PBEsol run on Cd3MgSeTe3 (R3m) finished: hole mass (harmonic mean over directions) = 0.176 m_e, shear modulus (Hill average) = 13.76 GPa, Young's modulus (Hill average) = 37.22 GPa, elastic constant C11 = 64.12 GPa, elastic constant C12 = 32.56 GPa